Simulation summary

MgAcSiBr (R-3m) by HSE06+D3(BJ) (remark: without LO-TO splitting) -> highest zone-center phonon frequency 342 cm⁻¹
TlCuZrSe3 (Cmcm) by DFT (r2SCAN) (remark: without LO-TO splitting) -> highest zone-center phonon frequency 226 cm⁻¹
trigonal Cu2ScInO4 (P-3m1, #164) by DFT (r2SCAN) (remark: without LO-TO splitting) -> highest zone-center phonon frequency 737 cm⁻¹
orthorhombic TiTa2C2 (Immm, #71) by DFT-PBEsol (remark: without LO-TO splitting) -> highest zone-center phonon frequency 673 cm⁻¹